Calculated properties

Crystal & Symmetry & Method & Remark & Log moment slope with log volume & Hydrostatic bulk modulus [GPa] \\
\hline
Co$_{2}$TiGa & #225 & r²SCAN & - & 1.90 & 175 \\
Y$_{5}$Co$_{5}$Ga & #63 & r²SCAN & - & 1.63 & 76.5 \\
NbMnRu$_{2}$ & #123 & r²SCAN & - & 0.53 & 228 \\
Sr$_{3}$AgFe$_{2}$O$_{8}$ & #25 & r2SCAN+U & - & 0.32 & 132 \\
Sc2CoRh & P4/mmm & r²SCAN & - & 2.10 & 123 \\
BaLaSn2 & Cmcm & r²SCAN & - & 1.08 & 39.3 \\
Fe$_{7}$Sn$_{8}$ & #10 & r²SCAN & - & 0.82 & 84.8 \\
Sc3TaCo4 & P4/mmm & r²SCAN & - & 1.71 & 124 \\
MoNi$_{6}$Au & #123 & r²SCAN & - & 15.0 & 222 \\
VFe4Ni3 & Immm & r²SCAN & - & 0.77 & 182 \\
FeOTe & #51 & r2SCAN+rVV10 & - & 0.09 & 83.7 \\
CoPt & Cmcm & r²SCAN & - & 0.29 & 232 \\
ScMn$_{2}$BC & #63 & r²SCAN & - & 3.14 & 169 \\
ZrW3Fe8 & P3m1 & r²SCAN & - & 1.21 & 189 \\
Mg$_{2}$CoAuN & #123 & r²SCAN & - & 0.41 & 114 \\
HoGa & #63 & r²SCAN & 4f moments left out & -0.37 & 75.2 \\
WTeS & #216 & r²SCAN & - & 2.11 & 67.5 \\
ZnCrN2 & Pna21 & r²SCAN & - & 0.49 & 182 \\
Ti$_{3}$Cu$_{2}$In$_{2}$ & #65 & r²SCAN & - & 1.16 & 112 \\
Ni$_{3}$Te$_{4}$ & #227 & r²SCAN & - & 16.6 & 81.6 \\
Ti5VAu2 & P-4m2 & r²SCAN & - & 3.20 & 144 \\
Sr$_{4}$CaYCu$_{4}$Ga$_{2}$O$_{14}$ & #5 & r²SCAN & - & 1.27 & 125 \\
MnNi$_{5}$S & #123 & r²SCAN & - & 0.98 & 178 \\
Fe$_{4}$RhPt & #65 & r²SCAN & - & 0.39 & 201 \\